| formula | space group | experiment | functional | vibrational contribution to the entropy at 50 K [J/(mol K)] | vibrational contribution to the entropy at 100 K [J/(mol K)] | vibrational contribution to the entropy at 200 K [J/(mol K)] | vibrational contribution to the entropy at 298 K [J/(mol K)] | vibrational contribution to the entropy at 600 K [J/(mol K)] | vibrational contribution to the entropy at 1000 K [J/(mol K)] |
|---|---|---|---|---|---|---|---|---|---|
| Y2Te3 | C2/m | - | r2SCAN+rVV10 | 34.5 | 91.0 | 167.0 | 214.5 | 300.5 | 364.0 |
| γ-SeO₂ | - | SeO2 (tetragonal, P42/mbc): standard entropy = 66.7 J/(mol K) (298 K) | r2SCAN+rVV10 | 8.1 | 22.2 | 48.3 | 69.0 | 113.1 | 149.4 |
| SrCrTeO₆ | P312 | - | DFT-r2SCAN | 13.5 | 44.1 | 110.7 | 169.2 | 300.6 | 408.6 |
| Er2O2(CN2) | P-3m1 | - | DFT-r2SCAN | 9.8 | 35.7 | 91.0 | 137.2 | 235.2 | 317.1 |
| Co₃Ga₂Ge | Cmmm | - | DFT-r2SCAN | 10.8 | 51.6 | 129.0 | 183.0 | 283.8 | 359.4 |
| LaPd₂Al₃ | P6/mmm | - | DFT-r2SCAN | 20.4 | 67.2 | 145.2 | 199.2 | 300.0 | 375.6 |
| SrCa₃IrO₆ | C2 | - | DFT-r2SCAN | 13 | 57 | 158 | 241 | 414 | 550 |
| alpha-PbO2-type MgF₂ | - | MgF2 (P42/mnm): standard entropy = 13.68 cal/(mol K) (single crystal, 298.15 K, adiabatic calorimetry) | DFT-r2SCAN | 1.5 | 9.6 | 33.6 | 55.2 | 101.7 | 138.6 |
| BaSiS₃ | C2/c | - | r2SCAN+rVV10 | 21.5 | 58.0 | 115.0 | 156.0 | 236.5 | 298.5 |
| C₈H₁₀N₄NiO₆S₂ | P-1 | - | r2SCAN+rVV10 | 28 | 96 | 229 | 347 | 648 | 942 |
| BaMg₃(CO₃)₄ | R32 | - | DFT-r2SCAN | 20 | 78 | 210 | 322 | 574 | 798 |
| primitive-mixed CuAu Cu₂ZnSnS₄ | - | - | DFT-r2SCAN | 30.4 | 87.2 | 184.0 | 253.6 | 386.4 | 486.4 |